## FeSO3 in R-3
hybrid DFT (HSE06) results
computed band gap Eg: 4.1 eV

## YScHf in Cmcm
DFT (r2SCAN) results
computed band gap Eg: 0.0 eV

## In2Al2PSbAs2 in Pm
DFT (r2SCAN) results
computed band gap Eg: 1.0 eV

## β-Ca3N2
B1WC results
computed band gap Eg: 1.8 eV
measured: Ca3N2 (α, anti-bixbyite, Ia-3): band gap 1.55 eV

## RePd5Sn in P4/mmm
DFT-PBEsol results
computed band gap Eg: 0.0 eV

## Na2HOCl in P21/m
B1WC results
computed band gap Eg: 5.4 eV

## Sr4SBr6 in P42/nmc
hybrid DFT (HSE06) results
computed band gap Eg: 4.9 eV

## HfSn2ZrSe8 in P3m1
mBEEF results
computed band gap Eg: 0.9 eV